Simulation summary

Sr4ScTi3O12 in Im-3m; hybrid DFT (HSE06); computed band gap in one spin channel 4.13 eV
F12LiZn5 in Cmmm; hybrid DFT (HSE06); computed band gap in one spin channel 6.97 eV